At the r2SCAN level, CuWO4 [P-1] (at 300 K) shows a third- to second-order force ratio F3/F2 in percent at classical thermal displacements of 14, a four-phonon share of heat-carrying phonon scattering in per cent of 8 and a percentage contribution of tunneling to thermal conductivity of 4.